Computed values

ZrSn2S6 (C2/m) by DFT (LDA) => unit-cell volume (18 atoms) 386.0 Å³, volume per atom 21.44 Å³
orthorhombic Au₄BrCl₃ (Pmm2) by r2SCAN+D4 => unit-cell volume 207.8 Å³, number of formula units Z 1
K2RuONBr5 (Pnma) by r2SCAN+rVV10 => unit-cell volume 1058 Å³, number of formula units Z 4
trigonal As₂In₆P₃Sb (P31m) by r2SCAN+D3(BJ) => unit-cell volume 332.3 Å³, number of formula units Z 1, volume per atom 27.69 Å³
tetragonal Cu₂MgPt (P4/mmm) by DFT-r2SCAN => unit-cell volume 54.16 Å³, number of atoms in the cell 4, volume per atom 13.54 Å³
tetragonal As₂Ca₂CsRb (P4mm) by DFT-HSE06 => unit-cell volume (6 atoms) 218.4 Å³
Ga4AlN2As3 (R3m) by PET-MAD-S 1.6 (machine-learned potential) => unit-cell volume (hexagonal axes) 537.3 Å³, number of atoms in the cell 30
cubic FeGaGe (F4̄3m) by DFT-HSE06 => unit-cell volume (12 atoms) 175.4 Å³, volume per atom 14.61 Å³
tetragonal Br₆TeTl₂ (P4/mnc) by rev-vdW-DF2 => unit-cell volume 592.2 Å³, number of formula units Z 2, volume per atom 32.90 Å³
Gd4Ga2O9 (P21/c) by DFT-HSE06 => unit-cell volume (60 atoms) 872.4 Å³
orthorhombic Au₂Pd₃Sc (Cmmm) by DFT-r2SCAN => unit-cell volume (12 atoms) 195.5 Å³
tetragonal BaS₄W (I4₁/amd) by DFT (LDA) => unit-cell volume 718.6 Å³, number of atoms in the cell 24
LaB2C2 (P4/mbm) by DFT-PBEsol => unit-cell volume (Z = 2) 113.3 Å³, volume per atom 11.33 Å³
cubic Cl₆Cs₂MnTl (Fm3̄m) by vdW-DF-C09 => unit-cell volume 1146 Å³, number of formula units Z 4, volume per atom 28.66 Å³
Hg5STe4 (R3m) by DFT-r2SCAN => unit-cell volume (hexagonal axes) 1006 Å³, number of formula units Z 3, volume per atom 33.54 Å³
TaNb2N3 (R32) by DFT-PBEsol => unit-cell volume (hexagonal axes) 191.7 Å³, number of atoms in the cell 18, volume per atom 10.65 Å³